r2SCAN meta-GGA gives the (11-1) surface of MnPdO4 (P21/c) a surface energy of 1.07 J/m2.
N12 gives a Ta₆Zn₇(101̄1) slab (R3̄m) (12.8 Å film) (remark: doubtful: it includes the strain energy of another functional's geometry) a surface energy of 2.63 J/m2.
r2SCAN meta-GGA gives an Ag₂CdSnTe₄(102) slab (I4̄2m) a surface energy of 0.30 J/m2.
r2SCAN meta-GGA predicts that a Sc₃RuC₄(100) slab (C2/m) (outermost layer Sc, subsurface 2 C) has a surface energy of 1.92 J/m2.
r2SCAN meta-GGA predicts that a Sr₂BeSi₂O₇(101) slab (P4̄2₁m) has a surface energy of 1.06 J/m2.
r2SCAN meta-GGA predicts that a Sr2PbO4-type cadmium orthostannate(010) slab has a surface energy of 1.09 J/m2.
r2SCAN meta-GGA predicts that a Mo₂N₃(010) slab (Cm) (17.1 Å film) has a surface energy of 2.46 J/m2.
r2SCAN meta-GGA predicts that a Sc₃ZnAl₃Ge₂(101̄0) slab (P6̄2m) (11.7 Å film) has a surface energy of 1.20 J/m2.